We ran r²SCAN with HSE06's shift on amorphous Ge0.49Si0.14Te0.37 (remark: a learned potential made the glass) and found that its index of refraction (n) for 1550 nm light is 4.340.
We ran r2SCAN on Sr2CaTi3Pd6Sb6 (space group P3m1) (remark: without spin-orbit coupling) and found that its calculated band-gap energy is 0.07 eV.
When Rb4MgAs2 (space group R-3m) is calculated with r²SCAN+rVV10, the E_form is -0.52 eV per atom.
We ran r2SCAN on Pd5Pt2Cu4 (space group C2/m) and found that its optical absorption per unit volume of a small spherical particle in water between 400 and 700 nm is 17 μm²/μm³ and its optical absorption per unit volume of a small spherical particle in water between 700 and 1350 nm is 3.3 μm²/μm³.
When the cubic ZrIr3(110)/cubic Gd2O3(110) interface is calculated with r²SCAN+rVV10 with HSE06 band edges (remark: this method failed a lab check: a barrier's change between two metals on one substrate; 4f levels left out), the Ec − EF at the interface is 2.06 eV and the EF − Ev at the interface is 3.33 eV.
When C12H14Br2CuN2 (space group P21/c) is calculated with r²SCAN+rVV10, the energy above the hull (EAH) is 189 meV atom⁻¹, the cohesive energy is 4.68 eV per atom and the volumetric mass density is 2.08 g/cc.
When Ni2MnBr6 (space group C2/m) is calculated with r²SCAN+U+rVV10, the distance between the nearest nickel and bromine atoms is 2.55 Å and the distance between the nearest manganese and bromine atoms is 2.66 Å.
We ran HSE06 on perovskite YGaO3 (space group Pnma) and found that its E_form is -2.85 eV per atom.
We ran r2SCAN on Sr2RuAlSe6 (space group Fm-3m) and found that its calculated band-gap energy is 0.00 eV.
We ran r2SCAN on CaZr2Rh3 (space group P4/mmm) (remark: metallic, and in good metals electrons carry most of the heat) and found that its Pugh's ductility index (B/G) is 2.65, its longitudinal wave speed cL is 4.68 km/s, its vt is 2.34 km/s, its average elastic wave velocity vm is 2.63 km/s, its Debye temperature θD is 295 K and its κph,min is 0.74 W m⁻¹ K⁻¹.
When V_{Te} in CsNaTe (space group P4/nmm) is calculated with r²SCAN+rVV10 with HSE06 band edges (remark: further charges may be stable), the unpaired-spin count for q = +2 is 0.00, the unpaired-spin count for q = +1 is 1 and the unpaired-spin count for q = 0 is 0.00.
When CuMg2AlSe4 (space group I-42m) is calculated with DD-RSH-CAM with spin-orbit coupling, the calculated band-gap energy is 3.65 eV.
When Sr_{Ag} in AgMg2AlSe4 (space group I-42m) is calculated with HSE06, the trap level Et − Ev (+1/0) is 2.86 eV and the trap depth Ec − Et (+1/0) is 0.05 eV.
When Co2Ir (space group P-3m1) is calculated with r2SCAN, the volumetric mass density is 13.91 g/cc, the cohesive energy is 5.44 eV per atom and the density of states at the Fermi level is 0.91 per eV per atom.
We ran r2SCAN on PtCuAl4 (space group P4/mmm) and found that its Al NQCC (absolute value) is 1.57 MHz and its highest NQR transition frequency for Al is 0.439 MHz.
When K2Mn3S4 (space group P2/c) is calculated with r2SCAN, the √⟨u²⟩ per Cartesian component for K at 298 K is 0.169 Å, the √⟨u²⟩ per Cartesian component for Mn at 298 K is 0.116 Å and the √⟨u²⟩ per Cartesian component for S at 298 K is 0.119 Å.
We ran r2SCAN on Ta2NbB4 (space group Immm) and found that its interband contribution to ε2 at 3 eV is 15 and its interband contribution to ε2 at 5 eV is 12.
We ran r2SCAN on Np2O2BrCl (space group P4mm) and found that its effective mass of electrons in the (001) plane is 1.2 mₑ and its me* along c is 2.4 mₑ.
We ran r²SCAN+rVV10 on lithium formate monohydrate (CH3LiO3) and found that its principal EFG component Vzz at the Li site is -0.051 ×10²¹ V/m², its electric field gradient asymmetry η at the lithium nucleus is 0.61, its Li NQCC (absolute value) is 0.050 MHz, its highest NQR transition frequency for Li is 0.026 MHz, its principal EFG component Vzz at the C site is 4.24 ×10²¹ V/m² and its electric field gradient asymmetry η at the carbon nucleus is 0.42.
When Ba5In2P6 (space group Pbam) is calculated with HSE06, the calculated direct gap Eg^dir is 0.71 eV and the calculated band gap in the presence of spin-orbit coupling is 0.71 eV.
We ran r²SCAN+rVV10 on Na3Tm2InSe6 (space group C2/m) and found that its distance between the nearest indium and selenium atoms is 2.78 Å, its distance between the nearest thulium and selenium atoms is 2.82 Å and its distance between the nearest sodium and selenium atoms is 2.97 Å.
When Rb2CeO3 (space group C2/m) is calculated with r2SCAN, the average self-force constant of Rb is 52 N/m, the average self-force constant of Ce is 265 N/m and the average self-force constant of O is 98 N/m.
We ran r²SCAN+rVV10 on Ba2LaMnSe5 (space group Cmc21) (remark: may be too low, without LO-TO splitting) and found that its highest phonon frequency ω_max is 255 cm-1.
When VTa (space group P4/nmm) is calculated with HSE06, the average volume per atom is 15.7 Å³ per atom.
When Co2Se2BrCl (space group Pmm2) is calculated with HSE06, the calculated direct gap Eg^dir is 0.61 eV.
When AgCu2Bi4 (space group R-3m) is calculated with HSE06, the electronic density of states near the Fermi level (within about 0.2 eV) is 0.388 states/eV per atom.
We ran r2SCAN on HfNiIrGa (space group I-4m2) and found that its hafnium 5d density of states at the Fermi energy per eV per hafnium atom is 0.28, its nickel 3d density of states at the Fermi energy per eV per nickel atom is 0.51, its iridium 5d density of states at the Fermi energy per eV per iridium atom is 0.23, its gallium 4s density of states at the Fermi energy per eV per gallium atom is 0.010 and its gallium 4p density of states at the Fermi energy per eV per gallium atom is 0.16.
When Sr2NiCuGe4 (space group Amm2) is calculated with r2SCAN, the principal EFG component Vzz at the Ni site is 2.55 ×10²¹ V/m², the electric field gradient asymmetry η at the nickel nucleus is 0.38, the Ni NQCC (absolute value) is 10.0 MHz, the highest NQR transition frequency for Ni is 5.12 MHz, the principal EFG component Vzz at the Cu site is 2.13 ×10²¹ V/m² and the electric field gradient asymmetry η at the copper nucleus is 0.07.
We ran PBEsol on CaCu2In (space group R-3m) and found that its calculated band-gap energy is 0.00 eV.
When the (100) surface of K2SrP4O12 (space group I-4) is calculated with r2SCAN, the E_surf is 0.53 J m-2.
We ran r2SCAN on MgZrIn2 (space group P4/mmm) and found that its compression modulus is 80 GPa.
We ran PBEsol+SOC on Ta5Se2 (space group I4/mmm) and found that its maximum phonon energy is 27 meV.